Compound	Symmetry	Functional	Remark	Energy of mixing from Sr4MgIn3 and Ca4MgIn3 in the R-3m structure [meV/atom]
SrCa3MgIn3	R3m, No. 160	r²SCAN+SOC	doubtful: it includes the strain energy of another functional's geometry	5.346